{"formula": "MnTe", "sg": "F-43m, No. 216", "xc": "PBEsol", "remark": "not the ground state", "net moment [μB per atom]": 2.42}